Simulation summary

LaGe in Pnma, spin-orbit: if heavy
functional: r2SCAN meta-GGA
r2SCAN electron-phonon resistivity at 300 K in the lowest-resistivity direction, including any SOC correction: 51.44 μΩ·cm
ρ_max/ρ_min over directions (r2SCAN, SOC-corrected where applicable): 2.43
phonon-limited resistivity at 77 K from the Ziman formula (r2SCAN, including any spin-orbit correction): 15.26 μΩ·cm
(1/ρ)(dρ/dT) of the phonon-limited resistivity at 300 K in r2SCAN with any SOC correction: 0.349 % per K
τ_Drude (300 K, r2SCAN, SOC-corrected where applicable): 6.7 fs
unscreened plasma frequency (r2SCAN, spin-orbit corrected where applicable): 3.02 eV